Calculated properties

| Formula | Symmetry | System | Method | Energy of formation [eV/atom] |
|---|---|---|---|---|
| CdSb7As | Cm | no spin | r2SCAN+rVV10 | 0.1 |